{"compound": "Co₃Ni₃GeSi₅", "space_group": "Pmm2, No. 25", "method": "PET-OMat-S (machine-learned potential)", "frequency of the lowest Γ-point optical mode (negative values denote imaginary frequencies) [cm^-1]": 71.14}
{"compound": "MgSiP₀.₂₃₃As₁.₇₆₇", "space_group": "I4̄2d, No. 122", "system": "substitutionally disordered alloy", "method": "r2SCAN", "mean Mg–P NN distance [Å]": 2.56, "mean Mg–As NN distance [Å]": 2.61, "mean Si–P NN distance [Å]": 2.27, "mean Si–As NN distance [Å]": 2.36}
{"compound": "CuC₁₀N₄H₄S₄Cl₂", "space_group": "P1̄, No. 2", "method": "r²SCAN+rVV10", "phonon band centre [cm^-1]": 785, "Debye characteristic temperature from the first moment of the phonon spectrum [K]": 1506, "largest phonon DOS gap [cm^-1]": 1580, "E_ZPE [meV atom⁻¹]": 146.0, "specific heat at constant volume at 298 K [J/g·K]": 0.724}
{"compound": "Lu₂AsTe", "space_group": "P3m1, No. 156", "method": "r²SCAN+SOC", "remark": "doubtful: it includes the strain energy of another functional's geometry", "heat of formation [eV atom⁻¹]": -1.6}